Calculated properties

When Sr4As2O in #139 is calculated with AMSET without the carriers' screening of phonons (r²SCAN's bands fitted to HSE06's, with spin-orbit coupling), the AMSET-calculated hole mobility μh at 600 K is 4 cm2/V·s, the AMSET power factor S²σ at optimal hole doping at 600 K is 3.4 μW/(cm K²), the Seebeck coefficient calculated with AMSET at 600 K and a hole concentration of 10¹⁹ cm⁻³ is 416 μV K⁻¹, the dimensionless figure of merit at 600 K, optimized over hole concentration, for an assumed phonon thermal conductivity is 0.18, the hole mobility μh at 600 K along the second-highest-mobility axis (AMSET) is 5 cm2/V·s and the 1/τ_POP (holes, pure crystal, 600 K) is 441.3 per ps.

We ran AMSET without the carriers' screening of phonons (r²SCAN's bands fitted to HSE06's, with spin-orbit coupling) on CuAu-type InAgS2 (temperature: 600, bands: hse06, carriers: holes, doping: 19) and found that its AMSET-calculated hole mobility μh at 600 K is 9 cm2/V·s, its hole mobility μh at 600 K along the second-highest-mobility axis (AMSET) is 9 cm2/V·s, its relative contribution of polar optical phonons to hole scattering in the pure crystal at 600 K is 88 %, its 1/τ_POP (holes, pure crystal, 600 K) is 174.9 per ps, its μp from AMSET at 600 K and 10¹⁹ holes/cm³ is 8 cm2/V·s and its AMSET electrical conductivity at 600 K for a hole concentration of 10¹⁹ cm⁻³ is 12 S/cm.